DFT results

Crystal	Space group	System	measured	Method	Remark	Result
tetragonal GeV₄S₈(001) surface	I4̄m2	4 S termination above 2 V, from the bulk band edges	-	r2SCAN	-	E_vac − E_VBM 5.43 eV
tetragonal AgCuIn₂Se₄	I4̄	-	-	HSE06+SOC	-	intrinsic charge-carrier density (n_i, 600 K) 7.8e+15 cm^-3; intrinsic charge-carrier density (n_i, 900 K) 2e+17 cm^-3
triclinic BaSrGdNbO₆	P1̄	-	-	r2SCAN	-	V_zz at the Ba nucleus 3.28 ×10²¹ V/m²; asymmetry parameter of the electric field gradient at Ba 0.94; Ba quadrupolar coupling magnitude 18.7 MHz; highest NQR transition frequency for Ba 10.6 MHz; V_zz at the Sr nucleus -6.80 ×10²¹ V/m²; asymmetry parameter of the electric field gradient at Sr 0.33
interface between Cr(110) and BeAl₂O₄(101)	-	-	-	r²SCAN+rVV10 with HSE06 band edges	-	electron Schottky barrier 3.52 eV
tetragonal Ag₂VF₆	P4₂/mnm	-	-	r²SCAN+U	-	calculated band gap 1.21 eV
CsMnUTe3	Cmcm	-	-	r²SCAN+rVV10	-	saturation magnetic polarisation J_s 0.11 T; degree of spin polarisation at the Fermi energy -100 %
tetragonal CaPt₂Au₄	I4/mmm	uniaxial [110] strain of -2.4%	-	PET-OMat-S (machine-learned potential)	-	volume per atom 18.8 Å³ per atom
monoclinic Li₂PuCl₈	C2/m	-	-	r²SCAN+rVV10	-	distance to the convex hull 84 meV atom⁻¹; crystal binding energy relative to isolated atoms 3.29 eV per atom; theoretical density 2.91 g/cm³; formation energy with SOC -1.718 eV per atom
cubic carbon (C)	Fd3̄m	substitutional Be impurity adjacent to the C self-interstitial (Be_{C}–Cᵢ)	-	HSE06	-	binding energy E_b (positive means attraction) for n-type limit, E_F = E_c -0.26 eV
B19 TiPt	Pmma	-	-	LAK	in its own antiferromagnetic order	net magnetization 0.00 Bohr magnetons per atom
Cd3PCl3	P-3m1	-	Cd3PCl3 (phase not stated): optical gap 2.7 eV (UV-visible absorption)	GW (G0W0 from r²SCAN)	-	calculated smallest direct gap 3.54 eV; quasiparticle weight at the valence band maximum 0.77; Z(CBM) 0.82; calculated SOC-corrected band gap 3.39 eV; calculated SOC-corrected minimum direct gap 3.52 eV
RbAgYCl5	C2/c	-	-	r²SCAN+rVV10	-	distance to the convex hull 52 meV atom⁻¹; crystal binding energy relative to isolated atoms 3.95 eV per atom; theoretical density 3.21 g/cm³
ZrReSe₄	-	Bi at the Re position (Bi_{Re}) in a sheet, 1-in-6 replacement	-	PBEsol	-	vacuum work function 5.29 eV
hexagonal Sc₃Ru₂PdIn₃	P6̄2m	99Ru Mössbauer parameters	-	r2SCAN	-	Ru isomer shift δ (vs. Ru metal) -0.22 mm/s; electric quadrupole interaction parameter eQV_zz for ruthenium 0.45 mm/s; V_zz at the Ru nucleus 5.76 ×10²¹ V/m²; asymmetry parameter of the electric field gradient at Ru 0.00
trigonal AcMnIO₆	P312	-	-	r2SCAN	-	V_zz at the Mn nucleus 3.59 ×10²¹ V/m²; asymmetry parameter of the electric field gradient at Mn 0.00; Mn quadrupolar coupling magnitude 28.7 MHz; highest NQR transition frequency for Mn 8.60 MHz; V_zz at the Ac nucleus -20.4 ×10²¹ V/m²; asymmetry parameter of the electric field gradient at Ac 0.00
monoclinic Ag₃Au₄In₂	C2/m	-	-	r2SCAN	-	reflectance (λ = 450 nm) 66 %; reflectance (λ = 550 nm) 75 %; reflectance (λ = 633 nm) 80 %; reflectance (λ = 650 nm) 80 %